DFT-PBEsol gives U4Te3O4 [I4/mmm] (remark: doubtful) a density of states within about 0.4 eV of the Fermi level of 1.761 states/eV per atom and a spin polarisation near the Fermi level of 93.74 %.
r2SCAN+U predicts that MgCo2V2O8 [C2/m] (calculated at 300 K) has a cubic forces at classical thermal displacements percent of harmonic of 15, a four phonon percent of heat carrying phonons scattering of 4 and a tunnelling percent of conductivity of 5.
DFT-r2SCAN gives RhPd2Bi4 [C2/m] a mean Bader charge (Rh) of -0.51 e, a mean Bader charge (Pd) of -0.48 e and a mean Bader charge (Bi) of 0.37 e.
r2SCAN with HSE06 band edges predicts that the crystalline PdRu/amorphous HfSiO4 interface (remark: a learned potential made the glass; doubtful) has a hole barrier of 3.782 eV.